dehydroxylated pyrophyllite (Al₂Si₄O₁₁), Al 2p3/2 core-level photoemission by HSE => binding energy below the valence band edge 71.70 eV
orthorhombic Ta₃W₁₃ [Amm2] by r²SCAN => optical absorption per unit volume of a small spherical particle in water between 400 and 700 nm 11 μm²/μm³, optical absorption per unit volume of a small spherical particle in water between 700 and 1350 nm 4.5 μm²/μm³
half-Heusler TmNiSb, n-type carriers by r2SCAN + spin-orbit coupling (remark: The undoped crystal's own electrons and holes change the coefficient by 10 μV/K or more up to 10¹⁹ per cm³ at 600 K and up to 10²⁰ at 900 K, and the second set's often at heavier doping and lower temperature too. Those values, of which some even have their sign reversed, hang on the gap, and on giving electrons and holes the same relaxation time. In the DFT code and without spin-orbit coupling, HSE06 gives these bands a gap of 0.41 eV) => Seebeck coefficient (1e+18 cm⁻³ doping, 600 K) 11 μV/K, Seebeck coefficient (1e+19 cm⁻³ doping, 600 K) -312 μV/K, Seebeck coefficient (1e+20 cm⁻³ doping, 600 K) -288 μV/K, Seebeck coefficient (1e+21 cm⁻³ doping, 600 K) -110 μV/K
monoclinic Rb₂SrNpS₄ [P2/m] by HSE => theoretical energy band gap 2.30 eV
Sc2GaSb [Cmcm] by r²SCAN => ρλ product along the least favorable axis 77.8 ×10⁻¹⁶ Ω m²
monoclinic ScTaO₄ [C2/c] by GGA-PBEsol => frequency of the lowest Γ-point optical mode (negative values denote imaginary frequencies) 105.2 1/cm
eldfellite-type NaV(SO₄)₂ by r2SCAN+U => distance to the convex hull 0.0 meV per atom, D_calc 2.99 g/cm³
rhombohedral RaAgF₆ [R-3m] by r²SCAN => silver 4d occupation number per atom 8.6, barycentre of the filled part of the Ag 4d band referenced to the Fermi energy -5.17 eV, fluorine 2p occupation number per atom 5.6, barycentre of the filled part of the F 2p band referenced to the Fermi energy -2.75 eV
orthorhombic ScHfGaGe₃ [Amm2] by r²SCAN => net magnetic moment μ 0.00 μB per atom
monoclinic MgNiGe₂O₆ [P2₁/c] by r2SCAN+U => Ge–O nearest-neighbor distance 1.71 Å, Mg–O nearest-neighbor distance 2.01 Å, Ni–O nearest-neighbor distance 2.02 Å
SrZr(PO4)2 [P-1], interstitial Zr, in the growth that favours it most by r2SCAN with HSE06 band edges => energy of defect formation with the Fermi level at the gap centre 3.31 eV
hexagonal Gd₃Pt₂AuIn₃ [P-62m], in the unit cell of La₃Pt₂AuIn₃ by GGA-PBEsol => net magnetic moment μ 2.38 μB per atom
γ-Sr₃WO₆ by r2SCAN shifted to the HSE06 gap => static index of refraction (electronic only) 2.00, ion-clamped dielectric constant 3.98, refractive index n (λ = 589 nm) 2.04, Δn(λ → ∞) 0.018, refractive-index anisotropy at 589 nm 0.020, V_d 29
monoclinic Hf₄C₂O [C2/m] by r²SCAN => electronic density of states N(E_F) with SO coupling 0.35 per eV per atom, cohesive energy including spin-orbit coupling 7.43 eV atom⁻¹
hexagonal PbSiTeO₆ [P-6c2] by mBJ => directionally averaged hole effective mass (harmonic mean) 0.746 mₑ
rocksalt AmP by r²SCAN => G-modulus 48.0 GPa, Young's modulus (Y) 117 GPa, Poisson's coefficient ν 0.22, D_calc 9.42 g/cm³, hydrostatic bulk modulus 69.8 GPa, universal elastic anisotropy index 1.0
orthorhombic Zr₂AuAg [Cmmm] by r2SCAN+rVV10 => mean density of states in a window of roughly ±0.2 eV centred on E_F 0.981 states/eV per atom, Fermi velocity averaged over the Fermi surface 5.210 10⁵ m/s
Rh5AuC4 [P3] by PET-MAD, harmonic, on a structure that the potential relaxed and DFT didn't => wavenumber of the lowest-lying q = 0 optical phonon computed with an ML potential (negative for an unstable mode) -24 1/cm, highest Γ-point phonon frequency without LO-TO splitting (machine-learning potential) 1688 1/cm, lowest vibrational wavenumber among modes that double the unit cell (machine-learned force field, negative when imaginary) -24 1/cm, highest phonon frequency from a machine-learned interatomic potential 2070 1/cm
tetragonal YAu₂Si₂ [I4/mmm] by PBEsol + spin-orbit coupling => a-axis resistivity at room temperature 20 uOhm cm, electrical resistivity along the c axis at room temperature 18 uOhm cm
RaBi2F12 [P1] by r²SCAN => m_h* at 4° from [1−10] 9.2 mₑ
ReO3-type ScF₃, point defect Fᵢ, growth conditions giving the lowest defect formation energy by r2SCAN with HSE06 band edges => E_f(q = +1, E_F = E_VBM) 0.77 eV, E_f(q = 0, E_F = E_VBM) 1.86 eV, E_f(q = -1, E_F = E_VBM) 4.29 eV
cubic Ti₃HfO [Pm-3m] by LDA => bulk modulus K 167 GPa
cubic LiNbRhTl [F-43m] by PET-OMat-S (machine-learned potential) => cell volume per atom 16.4 Å³/atom
monoclinic Ba₅YO₆ [C2/m] by r²SCAN => bulk modulus K 82 GPa
tetragonal Si₂H₆Se [P4₃2₁2] by HSE => theoretical energy band gap 4.82 eV
BaCa2Au3 [Cmmm] by r²SCAN => plasma energy ħω_p 5.10 eV, √⟨v_F²⟩ 6.57 ×10⁵ m/s, ρ_0λ product 13.2 ×10⁻¹⁶ Ω m², minimum plasma frequency 4.84 eV, maximum plasma energy ħω_p 5.26 eV, ρλ along the most favorable axis 12.5 ×10⁻¹⁶ Ω m²
Ni5GeSb [P4/mmm] by r²SCAN => nickel 3d occupation number per atom 8.9, barycentre of the filled part of the Ni 3d band referenced to the Fermi energy -2.14 eV, germanium 4s occupation number per atom 1.5, barycentre of the filled part of the Ge 4s band referenced to the Fermi energy -10.27 eV, germanium 4p occupation number per atom 3.2, barycentre of the filled part of the Ge 4p band referenced to the Fermi energy -5.06 eV
rhombohedral Sr₁₂CaAu₇(11-20) [R-3] by r²SCAN => surface energy γ 0.47 J/m2
niobium tetratelluride (110) (P4/mcc)/boron arsenide (110) (F-43m) junction by r2SCAN+rVV10 => smallest cross-interface atomic separation 2.27 Å, interface dipole barrier -1.36 eV
orthorhombic LaMg₂Zn [Cmcm] by r²SCAN => lanthanum 5d occupation number per atom 2.9, barycentre of the filled part of the La 5d band referenced to the Fermi energy -1.46 eV, lanthanum 4f occupation number per atom 0.1, barycentre of the filled part of the La 4f band referenced to the Fermi energy -0.92 eV, zinc 3d occupation number per atom 10, barycentre of the filled part of the Zn 3d band referenced to the Fermi energy -7.30 eV
Ba2Ag [I4/mmm] by WC => mean density of states in a window of roughly ±0.2 eV centred on E_F 1.058 states/eV per atom, Fermi velocity averaged over the Fermi surface 3.619 10⁵ m/s
Ba2GaO3F [P4/nmm] by r²SCAN => Ga–O nearest-neighbor distance 1.89 Å, Ba–O nearest-neighbor distance 2.67 Å, Ba–F nearest-neighbor distance 2.76 Å